Simulation summary

Compound  Space group  Functional  Remark  Result
In₂AsP  I4̄2d  r²SCAN+rVV10 and r²SCAN  -  stiffness coefficient c11 92.1 GPa; stiffness coefficient c12 52.1 GPa; stiffness coefficient c13 52.2 GPa; stiffness coefficient c33 91.9 GPa; stiffness coefficient c44 42.1 GPa; stiffness coefficient c66 41.8 GPa
lanthanum sulfide  Pnma  r²SCAN+rVV10  -  stiffness coefficient c44 44.4 GPa; stiffness coefficient c55 40.3 GPa; stiffness coefficient c66 36.5 GPa
MnIn₄SnS₈  R3m  r2SCAN  -  stiffness coefficient c11 105 GPa; stiffness coefficient c12 45.6 GPa; stiffness coefficient c13 40.8 GPa; stiffness coefficient c33 84.5 GPa; stiffness coefficient c44 18.9 GPa; stiffness coefficient c14 5.9 GPa
Hf₇TiO₁₆  P1̄  r2SCAN  -  stiffness coefficient c24 24.4 GPa; stiffness coefficient c25 -0.1 GPa; stiffness coefficient c26 35.4 GPa; stiffness coefficient c34 7.5 GPa; stiffness coefficient c35 3.3 GPa; stiffness coefficient c36 32.6 GPa
CsOsH₂Br₈  P1̄  r²SCAN+rVV10  -  stiffness coefficient c45 1.2 GPa; stiffness coefficient c46 1.0 GPa; stiffness coefficient c56 -0.2 GPa
TiSnO₃  P2₁/m  r²SCAN+rVV10  -  stiffness coefficient c46 -12.1 GPa
La₂ScPd₂  P4/mbm  r2SCAN  elastically unstable  stiffness coefficient c11 65.2 GPa; stiffness coefficient c12 78.6 GPa; stiffness coefficient c13 58.7 GPa; stiffness coefficient c33 90.2 GPa; stiffness coefficient c44 19.9 GPa; stiffness coefficient c66 12.1 GPa
YAg₂O₄  C2/c  r2SCAN  -  stiffness coefficient c46 -4.8 GPa
Ag2TeSe2S  Cc  r²SCAN+rVV10  -  stiffness coefficient c46 3.8 GPa
Cs₂MnF₅  P4/mmm  r²SCAN+U  -  stiffness coefficient c11 39.0 GPa; stiffness coefficient c12 5.1 GPa; stiffness coefficient c13 16.3 GPa; stiffness coefficient c33 69.9 GPa; stiffness coefficient c44 14.1 GPa; stiffness coefficient c66 5.9 GPa
Ta₂Nb₄W  P1̄  r2SCAN  -  stiffness coefficient c44 44.6 GPa; stiffness coefficient c55 59.2 GPa; stiffness coefficient c66 55.3 GPa; stiffness coefficient c14 -3.2 GPa; stiffness coefficient c15 -1.2 GPa; stiffness coefficient c16 -0.5 GPa
Fe₅Ni₇  C2/m  r2SCAN  -  stiffness coefficient c46 2.0 GPa
C10H10BrO5P  P-1  r²SCAN+rVV10  -  stiffness coefficient c24 1.0 GPa; stiffness coefficient c25 -2.7 GPa; stiffness coefficient c26 0.7 GPa; stiffness coefficient c34 7.6 GPa; stiffness coefficient c35 -9.9 GPa; stiffness coefficient c36 -3.8 GPa
Y₂RuIr  Fm3̄m  r2SCAN  -  stiffness coefficient c11 222 GPa; stiffness coefficient c12 86.1 GPa; stiffness coefficient c44 53.8 GPa
Y₆AuTe₂  Pnma  r²SCAN+rVV10  -  stiffness coefficient c11 113 GPa; stiffness coefficient c12 49.8 GPa; stiffness coefficient c13 33.4 GPa; stiffness coefficient c22 94.8 GPa; stiffness coefficient c23 44.2 GPa; stiffness coefficient c33 102 GPa
Au₂SCl₂  P1̄  r²SCAN+rVV10  -  stiffness coefficient c44 13.4 GPa; stiffness coefficient c55 10.3 GPa; stiffness coefficient c66 6.9 GPa; stiffness coefficient c14 -9.4 GPa; stiffness coefficient c15 2.3 GPa; stiffness coefficient c16 -5.3 GPa
ZnGa₃ON₃  P1  r2SCAN  -  stiffness coefficient c11 310 GPa; stiffness coefficient c12 135 GPa; stiffness coefficient c13 90.4 GPa; stiffness coefficient c22 309 GPa; stiffness coefficient c23 91.0 GPa; stiffness coefficient c33 278 GPa
SrCa₂Au₄  Immm  r2SCAN  -  stiffness coefficient c44 23.0 GPa; stiffness coefficient c55 15.8 GPa; stiffness coefficient c66 31.1 GPa
DyCd₃  Cmcm  r2SCAN  -  stiffness coefficient c44 29.1 GPa; stiffness coefficient c55 44.1 GPa; stiffness coefficient c66 25.7 GPa
Y₄N₂Te₂S  C2/m  r2SCAN  -  stiffness coefficient c44 43.2 GPa; stiffness coefficient c55 19.3 GPa; stiffness coefficient c66 53.9 GPa; stiffness coefficient c15 -18.1 GPa; stiffness coefficient c25 -11.1 GPa; stiffness coefficient c35 0.3 GPa
Y₂FeGe₄  Amm2  r2SCAN  -  stiffness coefficient c44 50.0 GPa; stiffness coefficient c55 55.3 GPa; stiffness coefficient c66 49.6 GPa
Ta₂CSe₂  R3̄m  r²SCAN+rVV10  -  stiffness coefficient c11 272 GPa; stiffness coefficient c12 55.1 GPa; stiffness coefficient c13 21.1 GPa; stiffness coefficient c33 58.9 GPa; stiffness coefficient c44 11.4 GPa; stiffness coefficient c14 -4.3 GPa
NiIr₃  P4/mmm  r2SCAN  -  stiffness coefficient c11 615 GPa; stiffness coefficient c12 162 GPa; stiffness coefficient c13 233 GPa; stiffness coefficient c33 441 GPa; stiffness coefficient c44 240 GPa; stiffness coefficient c66 176 GPa
Sr2PdAg3  Pmm2  r2SCAN  -  stiffness coefficient c11 47.5 GPa; stiffness coefficient c12 28.5 GPa; stiffness coefficient c13 29.5 GPa; stiffness coefficient c22 88.8 GPa; stiffness coefficient c23 59.8 GPa; stiffness coefficient c33 86.9 GPa
KZnBe₃F₉  P6̄c2  r2SCAN  -  stiffness coefficient c11 84.2 GPa; stiffness coefficient c12 33.6 GPa; stiffness coefficient c13 39.1 GPa; stiffness coefficient c33 86.6 GPa; stiffness coefficient c44 23.3 GPa
La₂ZnIn₃  Cm  r2SCAN  -  stiffness coefficient c11 113 GPa; stiffness coefficient c12 36.5 GPa; stiffness coefficient c13 21.1 GPa; stiffness coefficient c22 108 GPa; stiffness coefficient c23 40.7 GPa; stiffness coefficient c33 113 GPa
Ca₂Mn₂C₂N  C2/m  r2SCAN  -  stiffness coefficient c44 28.2 GPa; stiffness coefficient c55 74.2 GPa; stiffness coefficient c66 63.6 GPa; stiffness coefficient c15 -15.9 GPa; stiffness coefficient c25 9.2 GPa; stiffness coefficient c35 5.7 GPa
K3Co2F7  C2  r²SCAN+U  -  stiffness coefficient c44 26.6 GPa; stiffness coefficient c55 23.5 GPa; stiffness coefficient c66 21.4 GPa; stiffness coefficient c15 4.9 GPa; stiffness coefficient c25 0.4 GPa; stiffness coefficient c35 -7.1 GPa
SnSb2Se5  P1  r²SCAN+rVV10  -  stiffness coefficient c45 -0.5 GPa; stiffness coefficient c46 -0.2 GPa; stiffness coefficient c56 -0.8 GPa
Ti3Sn  Pm-3m  r2SCAN  -  stiffness coefficient c11 138 GPa; stiffness coefficient c12 93.9 GPa; stiffness coefficient c44 82.0 GPa
Ag₂Au₉Sn  P4/mmm  r2SCAN  -  stiffness coefficient c11 144 GPa; stiffness coefficient c12 124 GPa; stiffness coefficient c13 122 GPa; stiffness coefficient c33 136 GPa; stiffness coefficient c44 9.7 GPa; stiffness coefficient c66 14.6 GPa
C₁₁H₁₂O₆  P1̄  r²SCAN+rVV10  -  stiffness coefficient c45 -4.1 GPa; stiffness coefficient c46 -2.3 GPa; stiffness coefficient c56 3.9 GPa